Q: What does BEEF-vdW give for tetragonal NpAsTe (P4/nmm) (+3% uniaxial strain along [001], other dimensions held)?
A: The electronic DOS in a window of about ±0.2 eV centered on the Fermi energy is 1.788 states/eV per atom, the spin polarization around the Fermi energy is 89.69 %, the largest on-site spin moment is 3.744 μ_B, the energy difference ΔE with respect to the unstrained lattice is 5.420 meV/atom and the stress along the uniaxial loading direction (positive for tension) is 2.075 GPa.

Q: What does r2SCAN give for hexagonal Sc4InN3 (P63/mmc)?
A: The modulus of rigidity is 105 GPa, the Young modulus is 252 GPa, the Poisson ratio is 0.21, the theoretical density is 4.93 g/cm^3, the bulk modulus (K) is 143 GPa and the universal anisotropy index A^U is 0.07.

Q: What does r2SCAN give for Co4Pd3 (I4/mmm)?
A: The modulus of rigidity is 83.0 GPa, the Young modulus is 218 GPa, the Poisson ratio is 0.31, the theoretical density is 10.4 g/cm^3, the bulk modulus (K) is 192 GPa and the universal anisotropy index A^U is 0.98.

Q: What does r2SCAN give for tetragonal TiFeGa2 (P4/mmm)?
A: The intraband plasma frequency is 2.47 eV, the Fermi-surface rms average of v_F is 3.58 ×10⁵ m/s, the λ × ρ_0 is 32.2 ×10⁻¹⁶ Ω m², the smallest principal plasma frequency is 2.45 eV, the ħω_p (max) is 2.51 eV and the resistivity scaling figure of merit ρλ for the best axis is 30.1 ×10⁻¹⁶ Ω m².

Task: estimate the HSE06 result for tetragonal Li5PS (P4/mmm).
Answer: lattice parameter along the a axis 4.045 Å, cell parameter along the c axis 5.963 Å, theoretical density 1.663 g/cm^3 and average nearest-neighbour interatomic distance 2.484 Å

Q: What does G₀W₀@r²SCAN (with r²SCAN's spin-orbit coupling added) give for Pb3Cd2S3F4 (C2)?
A: The minimum vertical band gap from one-shot GW with spin-orbit coupling is 3.45 eV and the theoretical E_g,dir − E_g (G0W0+SOC) is 0.10 eV.

Task: estimate the r2SCAN result for orthorhombic LiMgAlO3 (Imm2).
Answer: volume per atom 8.3 Å^3/atom

Task: estimate the PET-OMat-S (machine-learned potential) result for orthorhombic ScAu4In (Cmmm) (remark: without LO-TO splitting).
Answer: highest optical phonon frequency at Γ 204 cm⁻¹